First-principles data

r2SCAN run on Na2PtH4 (space group I4/mmm) finished: Pt 5d PDOS per atom integrated over occupied states = 9.1, Pt 5d-band center vs. VBM (occupied states) = -1.19 eV, H 1s PDOS per atom integrated over occupied states = 1.3, H 1s-band center vs. VBM (occupied states) = -2.37 eV
r²SCAN+rVV10 run on Cs2Ce2CrSe6 (space group C2/m) finished: Cs 5p PDOS per atom integrated over occupied states = 6.0, centre of gravity of the occupied Cs 5p states with respect to the Fermi energy = -8.99 eV, Ce 5d PDOS per atom integrated over occupied states = 2.0, Ce 4f PDOS per atom integrated over occupied states = 1.1, centre of gravity of the occupied Ce 4f states with respect to the Fermi energy = -0.68 eV, Cr 3d PDOS per atom integrated over occupied states = 4.6
r²SCAN+rVV10 run on Rb4HgBi2 (space group R-3m) finished: Bi 6p PDOS per atom integrated over occupied states = 4.5, Bi 6p-band center vs. VBM (occupied states) = -0.67 eV
r2SCAN run on Cs2LiTlF6 (space group Fm-3m) finished: F 2p PDOS per atom integrated over occupied states = 5.7, F 2p-band center vs. VBM (occupied states) = -0.87 eV
r²SCAN+rVV10 run on MgBrCl (space group C2/m) finished: Br 4p PDOS per atom integrated over occupied states = 5.7, Br 4p-band center vs. VBM (occupied states) = -1.27 eV, Cl 3p PDOS per atom integrated over occupied states = 5.7, Cl 3p-band center vs. VBM (occupied states) = -2.12 eV
r²SCAN+U run on ZnNiSnO(PO4)2 (space group Pnma) finished: Zn 3d PDOS per atom integrated over occupied states = 10, Zn 3d-band center vs. VBM (occupied states) = -5.17 eV, Ni 3d PDOS per atom integrated over occupied states = 8.2, Ni 3d-band center vs. VBM (occupied states) = -2.43 eV, Sn 5s PDOS per atom integrated over occupied states = 0.6, Sn 5s-band center vs. VBM (occupied states) = -8.11 eV
r2SCAN run on LaPd7Bi2 (space group I4/mmm) finished: Bi 6s PDOS per atom integrated over occupied states = 1.7, centre of gravity of the occupied Bi 6s states with respect to the Fermi energy = -11.52 eV, Bi 6p PDOS per atom integrated over occupied states = 3.2, centre of gravity of the occupied Bi 6p states with respect to the Fermi energy = -3.77 eV
r²SCAN+rVV10 run on KAgTe (space group P6_3/mmc) finished: K 3p PDOS per atom integrated over occupied states = 6.0, K 3p-band center vs. VBM (occupied states) = -14.28 eV, Ag 4d PDOS per atom integrated over occupied states = 9.9, Ag 4d-band center vs. VBM (occupied states) = -4.32 eV, Te 5s PDOS per atom integrated over occupied states = 1.8, Te 5s-band center vs. VBM (occupied states) = -10.98 eV
r2SCAN run on GdCu2O4 (space group I4_1/a) finished: O 2p PDOS per atom integrated over occupied states = 5.0, O 2p-band center vs. VBM (occupied states) = -3.46 eV
r2SCAN run on BaNiIrSi2 (space group I-4m2) finished: Si 3p PDOS per atom integrated over occupied states = 3.1, centre of gravity of the occupied Si 3p states with respect to the Fermi energy = -3.55 eV
r²SCAN+rVV10 run on InTe5 (space group Cm) finished: In 5s PDOS per atom integrated over occupied states = 1.2, centre of gravity of the occupied In 5s states with respect to the Fermi energy = -5.51 eV, In 5p PDOS per atom integrated over occupied states = 1.8, Te 5s PDOS per atom integrated over occupied states = 1.9, centre of gravity of the occupied Te 5s states with respect to the Fermi energy = -11.22 eV, Te 5p PDOS per atom integrated over occupied states = 4.1
r²SCAN+rVV10 run on C9H16O5S (space group P2_1) finished: S 3p PDOS per atom integrated over occupied states = 4.3, S 3p-band center vs. VBM (occupied states) = -1.99 eV